Calculated properties

Q: What does PBEsol+D3(BJ) give for Rb₂Cs₄SbP [P6̄m2, #187]?
A: The unit cell volume is 343.2 Å³, the number of formula units Z is 1 and the volume per atom is 42.89 Å³.

Task: estimate the GGA-PBE result for CoZr₄Si [P4/mcc, #124].
Answer: unit cell volume (Z = 2) 227.8 Å³

Task: estimate the r2SCAN+rVV10 result for ZnCu₃Te₄ [I4̄2m, #121].
Answer: unit cell volume (16 atoms) 405.1 Å³

Task: estimate the MACE-MPA-0 (machine-learned potential) result for NaBaAgHfS4 [P-421m].
Answer: unit cell volume 424.2 Å³ and number of atoms in the cell 16

Q: What does r2SCAN+U give for TaFeAcSrO₆ [P1̄, #2]?
A: The unit cell volume is 266.4 Å³ and the number of atoms in the cell is 20.

Task: estimate the HSE06+D3 result for As₂S₂Se [R3̄m, #166].
Answer: unit cell volume (hexagonal axes, Z = 3) 317.3 Å³ and volume per atom 21.16 Å³

Q: What does r2SCANh give for antifluorite K₂O?
A: The unit cell volume is 256.0 Å³ and the number of atoms in the cell is 12.

Q: What does r²SCAN give for Ga₃IrMg [Pm3̄m, #221]?
A: The unit cell volume (15 atoms) is 239.1 Å³.

Q: What does MACE-MPA-0 (machine-learned potential) give for hexagonal NiSb?
A: The unit cell volume (Z = 2) is 71.00 Å³ and the volume per atom is 17.75 Å³.

Task: estimate the SevenNet-0 (machine-learned potential) result for Zn₃Hg₂Se₃Te₂ [R3m, #160].
Answer: unit cell volume (hexagonal axes) 860.8 Å³ and number of formula units Z 3

Q: What does GGA-PBE give for Li6Hf2Se7 [C2/c]?
A: The unit cell volume is 1297 Å³ and the number of formula units Z is 4.

Q: What does HSE12s give for Rh₂Cd₂Ge [C2/m, #12]?
A: The unit cell volume (10 atoms) is 175.6 Å³.

Q: What does r²SCAN give for BaO₂ [Pnma, #62]?
A: The unit cell volume is 199.9 Å³, the number of atoms in the cell is 12 and the volume per atom is 16.66 Å³.

Q: What does r²SCAN give for Cd2MgSe2Te [Immm]?
A: The unit cell volume (12 atoms) is 287.9 Å³ and the volume per atom is 23.99 Å³.

Q: What does revPBE give for Tl₂O [R3̄m, #166] (remark: it relaxed far from the starting structure)?
A: The unit cell volume (hexagonal axes) is 694.6 Å³ and the number of formula units Z is 6.

Q: What does r²SCAN give for TlCd₃C₄O₁₂ [R32, #155]?
A: The unit cell volume (hexagonal axes, 60 atoms) is 741.0 Å³ and the volume per atom is 12.35 Å³.